First-principles data

Task: estimate the r2SCAN+rVV10 result for a bilayer of MnCl2 (remark: this method failed a lab check: normal stiffness).
Answer: out-of-plane interlayer force constant per unit area 44.2 GPa/nm